DFT results

According to PBEsol, RbK7O4 (Imm2) has a conventional cell volume of 622.2 Å³, a number of formula units Z of 2 and a volume per atom of 25.93 Å³.